{"compound": "NaAgCdGeSe4", "space_group": "I-4", "method": "PET-MAD-S 1.6 (machine-learned potential)", "conventional cell volume [Å³]": 437.3, "number of formula units Z": 2, "volume per atom [Å³]": 27.33}
{"compound": "Ga4SiGeSe2", "space_group": "I-4", "method": "hybrid DFT (HSE06)", "conventional cell volume [Å³]": 378.7, "number of atoms in the cell": 16}
{"compound": "BaMgIr2Si", "space_group": "P4/nmm", "method": "DFT (PBE)", "cell volume V (10 atoms) [Å³]": 200.3, "volume per atom [Å³]": 20.03}
{"compound": "Mo2 Os1 Te4", "space_group": "No. 2", "method": "hybrid DFT (HSE06)", "volume of the conventional unit cell [Å³]": 358.0, "number of formula units Z": 2, "volume per atom [Å³]": 25.57}
{"compound": "In1 Mg4 Sr1", "space_group": "No. 51", "method": "DFT (r2SCAN)", "volume of the conventional unit cell (12 atoms) [Å³]": 329.6, "volume per atom [Å³]": 27.47}
{"compound": "BiNpCl2F6", "space_group": "Pmmn", "method": "r2SCAN+rVV10", "unit cell volume [Å³]": 376.8, "number of atoms in the cell": 20}
{"compound": "W2AlN3", "space_group": "Immm", "method": "DFT (PBE)", "cell volume [Å³]": 114.8, "number of atoms in the cell": 12}
{"compound": "cerium hexaboride", "space_group": "No. 221", "method": "DFT (PBE)", "unit cell volume [Å³]": 69.79, "number of formula units Z": 1}
{"compound": "ScPtCu2", "space_group": "I4/mmm", "method": "DFT (r2SCAN)", "unit-cell volume [Å³]": 115.3, "number of atoms in the cell": 8}
{"compound": "Cr1 Ni3", "space_group": "No. 59", "method": "DFT (PBE)", "remark": "not the ground state", "unit-cell volume (Z = 2) [Å³]": 87.66}
{"compound": "C6H11NO3S", "space_group": "No. 5", "method": "r2SCAN+rVV10", "unit cell volume (Z = 4) [Å³]": 812.2, "volume per atom [Å³]": 9.230}
{"compound": "Cd1 Hg2 Se6 Zn3", "space_group": "No. 25", "method": "Stillinger-Weber (force field)", "unit cell volume (12 atoms) [Å³]": 303.1}
{"compound": "Ba4 Hf1 Nb9 O18", "space_group": "No. 123", "method": "DFT (r2SCAN)", "cell volume (Z = 1) [Å³]": 431.4}
{"compound": "Ba2 Br1 In1 O3", "space_group": "No. 129", "method": "DFT (r2SCAN)", "volume of the conventional unit cell (14 atoms) [Å³]": 283.6, "volume per atom [Å³]": 20.26}
{"compound": "Ga1 In1 S4 Zn1", "space_group": "No. 82", "method": "hybrid DFT (HSE06)", "volume of the conventional unit cell [Å³]": 318.1, "number of atoms in the cell": 14}
{"compound": "Ge1 O1 Sn3", "space_group": "No. 63", "method": "DFT (PBEsol)", "cell volume (Z = 4) [Å³]": 412.2}
{"compound": "monoclinic cobalt diarsenide", "method": "DFT (PBEsol)", "volume of the unit cell (Z = 4) [Å³]": 181.1, "volume per atom [Å³]": 15.09}
{"compound": "Ge1 Hf1 Nb2", "space_group": "No. 63", "method": "PET-OMat-S (machine-learned potential)", "unit-cell volume (Z = 4) [Å³]": 296.4}
{"compound": "As4 Cd1 Li4 Zn3", "space_group": "No. 215", "method": "PET-OMAD-S (machine-learned potential)", "volume of the unit cell [Å³]": 212.9, "number of atoms in the cell": 12}
{"compound": "bismuth indate", "space_group": "No. 194", "method": "DFT (r2SCAN)", "volume of the conventional unit cell (10 atoms) [Å³]": 152.8, "volume per atom [Å³]": 15.28}
{"compound": "GeO2", "space_group": "Fm-3m", "method": "DFT-LDA", "conventional cell volume [Å³]": 108.5, "number of atoms in the cell": 12}
{"compound": "Ge2 Ni1 Pd1", "space_group": "No. 31", "method": "DFT-LDA", "unit-cell volume [Å³]": 114.1, "number of formula units Z": 2}
{"compound": "Cu1 Mn1 Ni2", "space_group": "No. 139", "method": "DFT (PBE)", "unit cell volume [Å³]": 92.80, "number of atoms in the cell": 8, "volume per atom [Å³]": 11.60}
{"compound": "B20 manganese monosilicide", "method": "LAK", "volume of the unit cell (8 atoms) [Å³]": 97.92}
{"compound": "Cu1 Ga1 I4", "space_group": "No. 5", "method": "DFT (PBEsol)", "volume of the unit cell [Å³]": 425.6, "number of formula units Z": 2}
{"compound": "cuprous oxide", "space_group": "No. 57", "method": "r2SCAN+U+rVV10", "unit cell volume [Å³]": 302.4, "number of atoms in the cell": 24, "volume per atom [Å³]": 12.60}
{"compound": "Cd1 Cl5 Ga1", "space_group": "No. 15", "method": "r2SCAN+rVV10", "volume of the conventional unit cell [Å³]": 763.8, "number of formula units Z": 4}
{"compound": "Sc2AlN3", "space_group": "P-3m1", "method": "DFT (PBE)", "conventional cell volume (Z = 1) [Å³]": 62.91}
{"compound": "Al2 Co2 Ni1", "space_group": "No. 160", "method": "optPBE-vdW", "unit cell volume (hexagonal axes, Z = 3) [Å³]": 177.7, "volume per atom [Å³]": 11.85}
{"compound": "Hg1 Mg1 S2", "space_group": "No. 115", "method": "hybrid DFT (HSE06)", "volume of the unit cell [Å³]": 96.92, "number of formula units Z": 1}
{"compound": "In1 N4 Sc1 Y2", "space_group": "No. 12", "method": "SevenNet-l3i5 (machine-learned potential)", "cell volume [Å³]": 216.2, "number of formula units Z": 2, "volume per atom [Å³]": 13.51}
{"compound": "Al2 Bi1 La1 O6", "space_group": "No. 146", "method": "DFT (r2SCAN)", "volume of the conventional unit cell (hexagonal axes) [Å³]": 328.6, "number of formula units Z": 3}